C32H28Cu2N4O12 in P-1
functional: r2SCAN+rVV10
distance to the convex hull: 212 meV atom⁻¹
cohesive energy of the solid: 5.12 eV atom⁻¹
volumetric mass density: 1.78 g/cm^3

Ta$_{2}$V$_{4}$C$_{3}$ in #156
functional: GGA-PBEsol
elastic stiffness c44: 83.45 GPa
Hill-averaged Poisson ratio: 0.288
longitudinal wave speed c$_{L}$ in a polycrystal: 6.504 km s⁻¹
transverse acoustic velocity v$_{T}$ in polycrystalline form: 3.549 km s⁻¹
Debye temperature (elastic): 519.5 K

LaMg$_{2}$Sb$_{2}$ in #164
functional: r²SCAN
phonon energy at 50% accumulation of the 77 K electrical resistivity: 7.0 meV

(001)-oriented V$_{2}$MoO$_{6}$ surface in #136, 8.2 Å thick
functional: GGA-PBEsol
surface formation energy: 1.3 J/m2

alpha-quartz GeO$_{2}$, pair made of substitutional N on the O site and substitutional Hf on the Ge site ($\mathrm{N_{O}}$–$\mathrm{Hf_{Ge}}$)
functional: r²SCAN
pairing energy (energy released on pairing) for $\mathrm{Hf_{Ge}}^{0}$ + $\mathrm{N_{O}}^{+1}$ -> ($\mathrm{Hf_{Ge}}$–$\mathrm{N_{O}}$)$^{+1}$: 0.20 eV
pairing energy (energy released on pairing) for $\mathrm{Hf_{Ge}}^{0}$ + $\mathrm{N_{O}}^{0}$ -> ($\mathrm{Hf_{Ge}}$–$\mathrm{N_{O}}$)$^{0}$: -0.52 eV
pairing energy (energy released on pairing) for $\mathrm{Hf_{Ge}}^{0}$ + $\mathrm{N_{O}}^{-1}$ -> ($\mathrm{Hf_{Ge}}$–$\mathrm{N_{O}}$)$^{-1}$: -0.61 eV

MoCrMn$_{4}$ in #216
functional: r2SCAN + SOC
magnetocrystalline anisotropy energy per unit volume: 2.45 MJ/m³
magnetic anisotropy ΔE: 0.25 meV per magnetic atom

AlV$_{3}$O$_{9}$ in #15
functional: r2SCAN shifted to the HSE06 gap
real part of the refractive index for E ∥ b at 589 nm: 2.07
n(589 nm) at 9° from c: 2.08
principal refractive index at 589 nm (axis close to the bc-plane normal): 2.11

C12H11BrN2O in P-1
functional: r2SCAN+rVV10
Bader partial charge averaged over C sites: 0.18 e
Bader partial charge averaged over H sites: 0.06 e
Bader partial charge averaged over O sites: -0.80 e
Bader partial charge averaged over N sites: -0.97 e
Bader partial charge averaged over Br sites: -0.10 e